Simulation summary

r2SCAN+rVV10 gives BNH2 in R3m a density of 1.82 g/cm³, an energy above competing phases of 39 meV/atom and a cohesive energy of 4.61 eV/atom. Experimentally, BNH2 (tetragonal, P41212) has a density of 1.115 g/cm³ (115 K, calculated from lattice parameters). r²SCAN predicts that Cl1 Fe2 H3 O3 in P-1, No. 2 has a density of 3.26 g/cm³, an energy above competing phases of 34 meV/atom and a cohesive energy of 4.07 eV/atom. r2SCAN+rVV10 gives Ga2 K2 O7 Sb2 in P-3, No. 147 a density of 4.14 g/cm³, an energy above competing phases of -11 meV/atom and a cohesive energy of 4.45 eV/atom. r2SCAN+D4 predicts that Zr3Te4 in P2/m has a density of 6.72 g/cm³ and a states at Fermi level of 0.707 per eV per atom. r²SCAN gives perovskite ErScO3 a density of 7.19 g/cm³ and an energy above competing phases of 28 meV/atom. r2SCAN+U predicts that Be2 Cr1 F7 in P6_3/mmc, No. 194 has a density of 2.27 g/cm³ and an energy above competing phases of 30 meV/atom. r²SCAN gives Au1 Na2 Tl1 in Pnma, No. 62 (no spin) a density of 7.58 g/cm³, a cohesive energy of 2.18 eV/atom and a states at Fermi level of 0.35 per eV per atom. r2SCAN+rVV10 predicts that monoclinic NaNiO2 has a density of 4.89 g/cm³ and a cohesive energy of 4.38 eV/atom. Measurements on it find a density of 4.72 g/cm³ (monoclinic low-temperature form). r²SCAN predicts that R8 Ge has a density of 5.78 g/cm³, an energy above competing phases of 177 meV/atom, a cohesive energy of 3.70 eV/atom and a states at Fermi level of 0.07 per eV per atom. Experimentally, Ge (Fd-3m) has a density of 5.323 g/cm³ (at STP). Experimentally, Ge (diamond, Fd-3m) has a cohesive energy of 3.85 eV per atom (0 K). GGA-PBEsol predicts that Al2O3 in Pna21 has a density of 3.74 g/cm³. As measured, it has a density of 3.72 g/cm³ (κ). r²SCAN predicts that W2Os5BeB2 in P4/mbm has a density of 18.60 g/cm³, an energy above competing phases of 9 meV/atom, a cohesive energy of 7.47 eV/atom and a states at Fermi level of 0.43 per eV per atom. r²SCAN gives ScPtSn in P-62m a density of 10.17 g/cm³, an energy above competing phases of 36 meV/atom, a cohesive energy of 5.39 eV/atom and a states at Fermi level of 0.32 per eV per atom.